First-principles data

We ran r2SCAN on Ti₂GaAl₆ [#12] and found that its Ti 3d partial density of states at the Fermi level per eV per Ti atom is 0.84, its Ga 4s partial density of states at the Fermi level per eV per Ga atom is 0.018, its Ga 4p partial density of states at the Fermi level per eV per Ga atom is 0.068 and its Al 3p partial density of states at the Fermi level per eV per Al atom is 0.16. When Y₄Ni₃Rh [#25] is calculated with r2SCAN, the Y 4d partial density of states at the Fermi level per eV per Y atom is 0.70, the Ni 3d partial density of states at the Fermi level per eV per Ni atom is 0.40 and the Rh 4d partial density of states at the Fermi level per eV per Rh atom is 0.28. We ran r2SCAN on Sc2Co5SiB2 [P4/mbm] and found that its Sc 3d partial density of states at the Fermi level per eV per Sc atom is 0.14, its Co 3d partial density of states at the Fermi level per eV per Co atom is 0.32, its Si 3p partial density of states at the Fermi level per eV per Si atom is 0.12 and its B 2p partial density of states at the Fermi level per eV per B atom is 0.085. When beta-protactinium hydride is calculated with r2SCAN, the Pa 6d partial density of states at the Fermi level per eV per Pa atom is 0.54, the Pa 5f partial density of states at the Fermi level per eV per Pa atom is 2.48 and the H 1s partial density of states at the Fermi level per eV per H atom is 0.013. We ran r²SCAN+rVV10 on BiZr₄Te₃ [#59] and found that its Bi 6s partial density of states at the Fermi level per eV per Bi atom is 0.011, its Bi 6p partial density of states at the Fermi level per eV per Bi atom is 0.13, its Zr 4d partial density of states at the Fermi level per eV per Zr atom is 1.00, its Te 5s partial density of states at the Fermi level per eV per Te atom is 0.007 and its Te 5p partial density of states at the Fermi level per eV per Te atom is 0.098. When Hf₂GaBi₃ [#115] is calculated with r2SCAN, the Hf 5d partial density of states at the Fermi level per eV per Hf atom is 0.59, the Ga 4s partial density of states at the Fermi level per eV per Ga atom is 0.073, the Ga 4p partial density of states at the Fermi level per eV per Ga atom is 0.29, the Bi 6s partial density of states at the Fermi level per eV per Bi atom is 0.021 and the Bi 6p partial density of states at the Fermi level per eV per Bi atom is 0.24. When CaRh₆Si₄ [#187] is calculated with r2SCAN, the Ca 3d partial density of states at the Fermi level per eV per Ca atom is 0.17, the Rh 4d partial density of states at the Fermi level per eV per Rh atom is 0.39 and the Si 3p partial density of states at the Fermi level per eV per Si atom is 0.13. When TiTaNi₆ [#187] is calculated with r2SCAN, the Ti 3d partial density of states at the Fermi level per eV per Ti atom is 0.49, the Ta 5d partial density of states at the Fermi level per eV per Ta atom is 0.46 and the Ni 3d partial density of states at the Fermi level per eV per Ni atom is 0.32. When Y₂MnRh₃ [#166] is calculated with r2SCAN, the Y 4d partial density of states at the Fermi level per eV per Y atom is 0.46, the Mn 3d partial density of states at the Fermi level per eV per Mn atom is 0.47 and the Rh 4d partial density of states at the Fermi level per eV per Rh atom is 0.40. When Pd3Cu7 [C2/m] is calculated with r2SCAN, the Pd 4d partial density of states at the Fermi level per eV per Pd atom is 0.20 and the Cu 3d partial density of states at the Fermi level per eV per Cu atom is 0.13. We ran r2SCAN on Ba₂Pd₃Sn₄Bi [#115] and found that its Ba 5d partial density of states at the Fermi level per eV per Ba atom is 0.46, its Pd 4d partial density of states at the Fermi level per eV per Pd atom is 0.23, its Sn 5s partial density of states at the Fermi level per eV per Sn atom is 0.061, its Sn 5p partial density of states at the Fermi level per eV per Sn atom is 0.50, its Bi 6s partial density of states at the Fermi level per eV per Bi atom is 0.055 and its Bi 6p partial density of states at the Fermi level per eV per Bi atom is 0.23. When Nb2CrRh9 [P4/mmm] is calculated with r2SCAN, the Nb 4d partial density of states at the Fermi level per eV per Nb atom is 0.38, the Cr 3d partial density of states at the Fermi level per eV per Cr atom is 1.16 and the Rh 4d partial density of states at the Fermi level per eV per Rh atom is 0.61. We ran r2SCAN on VCr₂Ge [#40] and found that its V 3d partial density of states at the Fermi level per eV per V atom is 0.61, its Cr 3d partial density of states at the Fermi level per eV per Cr atom is 0.63, its Ge 4s partial density of states at the Fermi level per eV per Ge atom is 0.011 and its Ge 4p partial density of states at the Fermi level per eV per Ge atom is 0.079. We ran r2SCAN on YRh₃SiB [#187] and found that its Y 4d partial density of states at the Fermi level per eV per Y atom is 0.30, its Rh 4d partial density of states at the Fermi level per eV per Rh atom is 0.27, its Si 3p partial density of states at the Fermi level per eV per Si atom is 0.17 and its B 2p partial density of states at the Fermi level per eV per B atom is 0.20. We ran r2SCAN on V₅Cr [#65] and found that its V 3d partial density of states at the Fermi level per eV per V atom is 1.16 and its Cr 3d partial density of states at the Fermi level per eV per Cr atom is 1.02. We ran r2SCAN on Ni₃Pd₂AuSe₈ [#160] and found that its Ni 3d partial density of states at the Fermi level per eV per Ni atom is 0.43, its Pd 4d partial density of states at the Fermi level per eV per Pd atom is 0.32, its Au 5d partial density of states at the Fermi level per eV per Au atom is 0.22 and its Se 4p partial density of states at the Fermi level per eV per Se atom is 0.44. We ran r2SCAN on MnCu₃Au₄ [#51] and found that its Mn 3d partial density of states at the Fermi level per eV per Mn atom is 0.29, its Cu 3d partial density of states at the Fermi level per eV per Cu atom is 0.092 and its Au 5d partial density of states at the Fermi level per eV per Au atom is 0.066. We ran r2SCAN on Tm₃Mn₃Ga₂Si [#189] and found that its Tm 5d partial density of states at the Fermi level per eV per Tm atom is 0.49, its Mn 3d partial density of states at the Fermi level per eV per Mn atom is 0.47, its Ga 4s partial density of states at the Fermi level per eV per Ga atom is 0.009, its Ga 4p partial density of states at the Fermi level per eV per Ga atom is 0.25 and its Si 3p partial density of states at the Fermi level per eV per Si atom is 0.16. When Pt₅AuZn₂ [#55] is calculated with r2SCAN, the Pt 5d partial density of states at the Fermi level per eV per Pt atom is 0.90, the Au 5d partial density of states at the Fermi level per eV per Au atom is 0.34 and the Zn 3d partial density of states at the Fermi level per eV per Zn atom is 0.017. We ran r2SCAN on TiPd₃Pt₆ [#11] and found that its Ti 3d partial density of states at the Fermi level per eV per Ti atom is 0.32, its Pd 4d partial density of states at the Fermi level per eV per Pd atom is 1.15 and its Pt 5d partial density of states at the Fermi level per eV per Pt atom is 0.96. When La₄Pd₁₂Si [#229] is calculated with r2SCAN, the La 5d partial density of states at the Fermi level per eV per La atom is 0.22, the La 4f partial density of states at the Fermi level per eV per La atom is 0.035, the Pd 4d partial density of states at the Fermi level per eV per Pd atom is 0.11 and the Si 3p partial density of states at the Fermi level per eV per Si atom is 0.69. We ran r2SCAN on ZrCuZn3 [P21/m] and found that its Zr 4d partial density of states at the Fermi level per eV per Zr atom is 1.21, its Cu 3d partial density of states at the Fermi level per eV per Cu atom is 0.096 and its Zn 3d partial density of states at the Fermi level per eV per Zn atom is 0.013. When MnAmS₃ [#62] is calculated with r2SCAN, the Mn 3d partial density of states at the Fermi level per eV per Mn atom is 0.26, the Am 6d partial density of states at the Fermi level per eV per Am atom is 0.11, the Am 5f partial density of states at the Fermi level per eV per Am atom is 1.32 and the S 3p partial density of states at the Fermi level per eV per S atom is 0.25. We ran r2SCAN on AcPdPtO₆ [#163] and found that its Pd 4d partial density of states at the Fermi level per eV per Pd atom is 0.37, its Pt 5d partial density of states at the Fermi level per eV per Pt atom is 1.44, its Ac 6d partial density of states at the Fermi level per eV per Ac atom is 0.071, its Ac 5f partial density of states at the Fermi level per eV per Ac atom is 0.056 and its O 2p partial density of states at the Fermi level per eV per O atom is 0.49.